DFT results

## Pd2Sb
r2SCAN meta-GGA results
relative formation volume ΔV_f/V_elements: -14.1 %
formation energy: -131.7 kJ/mol
decomposition energy (compound minus competing phases): -0.39 kJ/mol
Young's modulus: 115 GPa
volume modulus of elasticity: 137 GPa
G: 42 GPa

## Pt2Al in which Pd and Zn respectively replace 5 of 16 Pt and 4 of 8 Al atoms
r2SCAN meta-GGA results
relative formation volume ΔV_f/V_elements: -4.29 %
formation energy: -0.692 eV/atom
decomposition energy (compound minus competing phases): 0.0070 eV/atom

## AgAl with In on 2 of 10 Al sites
r2SCAN meta-GGA results
relative formation volume ΔV_f/V_elements: -1.22 %
formation energy: 0.0183 eV/atom
decomposition energy (compound minus competing phases): 0.050 eV/atom

## Ni3Al4 with Cu substituted for 12 of the 24 Ni atoms
r2SCAN meta-GGA results
relative formation volume ΔV_f/V_elements: -2.33 %
formation energy: -0.434 eV/atom
decomposition energy (compound minus competing phases): 0.012 eV/atom

## Cu3Sn with Bi substituted for 4 of the 10 Sn atoms
r2SCAN meta-GGA results
remark: it fails the test of stability
relative formation volume ΔV_f/V_elements: -9.53 %
formation energy: 0.0765 eV/atom
decomposition energy (compound minus competing phases): 0.092 eV/atom

## Ag3Sn with Cu on 9 of 18 Ag sites and Al on 3 of 6 Sn sites
r2SCAN meta-GGA results
remark: it fails the test of stability
relative formation volume ΔV_f/V_elements: -4.38 %
formation energy: -0.01025 eV/atom
decomposition energy (compound minus competing phases): 0.097 eV/atom

## CoSn3 with Pt on 4 of 8 Co sites and In on 10 of 24 Sn sites
r2SCAN meta-GGA results
relative formation volume ΔV_f/V_elements: -4.69 %
formation energy: -0.192 eV/atom
decomposition energy (compound minus competing phases): 0.039 eV/atom

## Pd3Sn
r2SCAN meta-GGA results
relative formation volume ΔV_f/V_elements: -11.4 %
formation energy: -208.8 kJ/mol
decomposition energy (compound minus competing phases): -40 kJ/mol

## AuAl2 in which Zn and In respectively replace 1 of 7 Au and 3 of 14 Al atoms
r2SCAN meta-GGA results
relative formation volume ΔV_f/V_elements: 7.18 %
formation energy: -0.352 eV/atom
decomposition energy (compound minus competing phases): 0.050 eV/atom

## Cu6Sn5 with Al substituted for 4 of the 10 Sn atoms
r2SCAN meta-GGA results
remark: it fails the test of stability
relative formation volume ΔV_f/V_elements: -2.61 %
formation energy: -0.0773 eV/atom
decomposition energy (compound minus competing phases): 0.0726 eV/atom

## AuSn2 with Ag substituted for 3 of the 8 Au atoms
r2SCAN meta-GGA results
relative formation volume ΔV_f/V_elements: 2.03 %
formation energy: -0.0858 eV/atom
decomposition energy (compound minus competing phases): 0.024 eV/atom

## Ni3Al4 with Zn substituted for 10 of the 24 Ni atoms
r2SCAN meta-GGA results
remark: it fails the test of stability
relative formation volume ΔV_f/V_elements: -1.65 %
formation energy: -0.325 eV/atom
decomposition energy (compound minus competing phases): 0.082 eV/atom

## AgIn in which Fe and Pb respectively replace 3 of 10 Ag and 5 of 10 In atoms
r2SCAN meta-GGA results
remark: it fails the test of stability
relative formation volume ΔV_f/V_elements: -1.96 %
formation energy: 0.1881 eV/atom
decomposition energy (compound minus competing phases): 0.2195 eV/atom

## PtAl in which Ni and Ga respectively replace 1 of 12 Pt and 5 of 12 Al atoms
r2SCAN meta-GGA results
relative formation volume ΔV_f/V_elements: -10.0 %
formation energy: -0.901 eV/atom
decomposition energy (compound minus competing phases): 0.0058 eV/atom

## CuSn with Al substituted for 3 of the 10 Sn atoms
r2SCAN meta-GGA results
remark: it fails the test of stability
relative formation volume ΔV_f/V_elements: -1.71 %
formation energy: -0.0404 eV/atom
decomposition energy (compound minus competing phases): 0.0885 eV/atom

## CuSn with Pt substituted for 2 of the 10 Cu atoms
r2SCAN meta-GGA results
relative formation volume ΔV_f/V_elements: -4.77 %
formation energy: -0.190 eV/atom
decomposition energy (compound minus competing phases): -0.0024 eV/atom